Calculations on trigonal W₃MoTe₆Se₂ (P3m1) with r2SCAN+rVV10 yield a unit cell volume of 291.8 Å³ and a number of formula units Z of 1.